Calculated properties

Ru2Sb3P (Pm) by DFT (r2SCAN) → CV,m at 50 K 33.0 J/(mol K), CV,m at 100 K 85.8 J/(mol K), CV,m at 200 K 126.6 J/(mol K), CV,m at 298 K 138.6 J/(mol K), CV,m at 600 K 147.0 J/(mol K), CV,m at 1000 K 148.8 J/(mol K)
rhombohedral HgIn4SnS8 (mercury indium tin sulfide) (R3m, rhombohedral) by DFT (r2SCAN) → energy above hull (E_hull) 73 meV atom⁻¹, crystal binding energy relative to isolated atoms 3.23 eV/atom, N(EF) 0.24 per eV per atom, unenhanced Sommerfeld coefficient γ 8.0 mJ/(mol K²), crystal density 5.07 g/cm³, ΔEf with SOC -0.591 eV/atom
Y3Ga2Ge3 (I4cm) by DFT (r2SCAN) → energy above hull (E_hull) 3 meV atom⁻¹, crystal binding energy relative to isolated atoms 4.51 eV/atom, N(EF) 0.41 per eV per atom, unenhanced Sommerfeld coefficient γ 7.76 mJ/(mol K²), crystal density 6.13 g/cm³
hexagonal Nb3PSe3 (P63/m, hexagonal) by DFT (r2SCAN) → energy above hull (E_hull) 4 meV atom⁻¹, crystal binding energy relative to isolated atoms 5.38 eV/atom, N(EF) 0.43 per eV per atom, unenhanced Sommerfeld coefficient γ 7.00 mJ/(mol K²), crystal density 6.14 g/cm³
La2Cu5Ga (Cmcm) by DFT (r2SCAN) → energy above hull (E_hull) 54 meV atom⁻¹, crystal binding energy relative to isolated atoms 4.00 eV/atom, N(EF) 0.67 per eV per atom, unenhanced Sommerfeld coefficient γ 12.64 mJ/(mol K²), crystal density 7.38 g/cm³
monoclinic Au-In-Bi compound AuIn8Bi2 (C2/m, monoclinic) by DFT (r2SCAN) → energy above hull (E_hull) 79 meV atom⁻¹, crystal binding energy relative to isolated atoms 2.51 eV/atom, N(EF) 0.41 per eV per atom, unenhanced Sommerfeld coefficient γ 10.7 mJ/(mol K²), crystal density 8.06 g/cm³, ΔEf with SOC -0.041 eV/atom
TiTaSe (P4/nmm) by r2SCAN+rVV10 → energy above hull (E_hull) 20 meV atom⁻¹, crystal binding energy relative to isolated atoms 6.18 eV/atom, N(EF) 0.55 per eV per atom, unenhanced Sommerfeld coefficient γ 3.90 mJ/(mol K²), crystal density 9.21 g/cm³, ΔEf with SOC -0.861 eV/atom
trigonal La-Mg-Al compound LaMg3Al8 (P3m1, trigonal) by DFT (r2SCAN) → energy above hull (E_hull) 25 meV atom⁻¹, crystal binding energy relative to isolated atoms 3.29 eV/atom, N(EF) 0.34 per eV per atom, unenhanced Sommerfeld coefficient γ 9.5 mJ/(mol K²), crystal density 3.04 g/cm³
Rh2CuInB (P4/mmm) by DFT (r2SCAN) → energy above hull (E_hull) 59 meV atom⁻¹, crystal binding energy relative to isolated atoms 4.99 eV/atom, N(EF) 0.24 per eV per atom, unenhanced Sommerfeld coefficient γ 2.80 mJ/(mol K²), crystal density 9.72 g/cm³
tetragonal Sr-Au-Ga compound SrAu2Ga2 (I4/mmm, tetragonal) by DFT (r2SCAN) → energy above hull (E_hull) 31 meV atom⁻¹, crystal binding energy relative to isolated atoms 3.47 eV/atom, N(EF) 0.47 per eV per atom, unenhanced Sommerfeld coefficient γ 5.50 mJ/(mol K²), crystal density 9.57 g/cm³, ΔEf with SOC -0.619 eV/atom
tetragonal Ba2MnS4 (barium manganese sulfide) (I4/mmm, tetragonal) by r2SCAN+rVV10 → energy above hull (E_hull) 57 meV atom⁻¹, crystal binding energy relative to isolated atoms 4.62 eV/atom, N(EF) 0.63 per eV per atom, unenhanced Sommerfeld coefficient γ 10.43 mJ/(mol K²), crystal density 4.42 g/cm³
WO3 (P63/m) by a learned potential, harmonic, at constant volume, without any electrons' part, on a structure that the potential relaxed and DFT didn't → harmonic heat capacity at 298 K by a learned potential 71.2 J/(mol K); vs measured: WO3 (P21/c): heat capacity 73.76 J/(mol K) (298 K)
tetragonal SrRu2B2 (strontium ruthenium boride) (I4/mmm, tetragonal) by DFT (r2SCAN) → energy above hull (E_hull) 0.0 meV atom⁻¹, crystal binding energy relative to isolated atoms 5.76 eV/atom, N(EF) 0.42 per eV per atom, unenhanced Sommerfeld coefficient γ 4.95 mJ/(mol K²), crystal density 6.17 g/cm³
ZrFeSi (Pnma) by DFT (r2SCAN) → phonon entropy Sph(50 K) 3.3 J/(mol K), phonon entropy Sph(100 K) 17.7 J/(mol K), phonon entropy Sph(200 K) 50.1 J/(mol K), phonon entropy Sph(298 K) 75.0 J/(mol K), phonon entropy Sph(600 K) 123.9 J/(mol K), phonon entropy Sph(1000 K) 161.4 J/(mol K)
tetragonal Sc-Ti-Cu compound ScTi2Cu4 (I4/mmm, tetragonal) by DFT (r2SCAN) → energy above hull (E_hull) 13 meV atom⁻¹, crystal binding energy relative to isolated atoms 4.31 eV/atom, N(EF) 0.53 per eV per atom, unenhanced Sommerfeld coefficient γ 8.68 mJ/(mol K²), crystal density 6.51 g/cm³
monoclinic TiSb3P (Pm, monoclinic) by PBEsol+DMFT → electronic specific heat coefficient Cel/T 8.830 mJ/(mol K²)
tetragonal Co2RuSi2 (cobalt ruthenium silicide) (I4/mmm, tetragonal), ε_biax = +2% in the (001) plane by PBEsol+DMFT → electronic specific heat coefficient Cel/T 22.590 mJ/(mol K²)
orthorhombic Zr-W-Mo compound ZrW6Mo5 (Immm, orthorhombic) by DFT (r2SCAN) → energy above hull (E_hull) 66 meV atom⁻¹, crystal binding energy relative to isolated atoms 6.78 eV/atom, N(EF) 0.43 per eV per atom, unenhanced Sommerfeld coefficient γ 12.1 mJ/(mol K²), crystal density 14.34 g/cm³, ΔEf with SOC 0.034 eV/atom
SrLa2Se4 (I-42d) by r2SCAN+rVV10 → phonon entropy Sph(50 K) 35.7 J/(mol K), phonon entropy Sph(100 K) 109.2 J/(mol K), phonon entropy Sph(200 K) 214.2 J/(mol K), phonon entropy Sph(298 K) 280.7 J/(mol K), phonon entropy Sph(600 K) 400.4 J/(mol K), phonon entropy Sph(1000 K) 489.3 J/(mol K)
ilmenite-type ZnTiO3 by DFT (r2SCAN) → phonon entropy Sph(50 K) 4.5 J/(mol K), phonon entropy Sph(100 K) 19.5 J/(mol K), phonon entropy Sph(200 K) 57.5 J/(mol K), phonon entropy Sph(298 K) 92.0 J/(mol K), phonon entropy Sph(600 K) 166.5 J/(mol K), phonon entropy Sph(1000 K) 227.5 J/(mol K); vs measured: standard entropy 95 J/(mol K) (298 K)
orthorhombic WFe2P12 (tungsten iron phosphide) (Pbcn, orthorhombic) by DFT (r2SCAN) → energy above hull (E_hull) 0.0 meV atom⁻¹, crystal binding energy relative to isolated atoms 4.20 eV/atom, N(EF) 0.04 per eV per atom, unenhanced Sommerfeld coefficient γ 1.3 mJ/(mol K²), crystal density 5.13 g/cm³, ΔEf with SOC -0.335 eV/atom
orthorhombic RbAg4Cl7 (rubidium silver chloride) (Immm, orthorhombic) by r2SCAN+rVV10 → energy above hull (E_hull) 19 meV atom⁻¹, crystal binding energy relative to isolated atoms 2.83 eV/atom, N(EF) 0.38 per eV per atom, unenhanced Sommerfeld coefficient γ 10.7 mJ/(mol K²), crystal density 4.46 g/cm³
tetragonal La-Pd-Zn compound La5PdZn4 (P4/mmm, tetragonal) by DFT (r2SCAN) → energy above hull (E_hull) 15 meV atom⁻¹, crystal binding energy relative to isolated atoms 3.38 eV/atom, N(EF) 0.87 per eV per atom, unenhanced Sommerfeld coefficient γ 20.4 mJ/(mol K²), crystal density 6.76 g/cm³
La15GdO24 (C2) by DFT (r2SCAN) → phonon entropy Sph(50 K) 76 J/(mol K), phonon entropy Sph(100 K) 280 J/(mol K), phonon entropy Sph(200 K) 692 J/(mol K), phonon entropy Sph(298 K) 1012 J/(mol K), phonon entropy Sph(600 K) 1656 J/(mol K), phonon entropy Sph(1000 K) 2156 J/(mol K)